Calculated properties

compound	space group	theory	shortest nearest-neighbor distance [Å]
monoclinic AgSr$_{2}$	C2/m, #12	DFT-PBEsol	2.888
ferberite (FeO$_{4}$W)	P2/c, #13	DFT-r2SCAN	1.798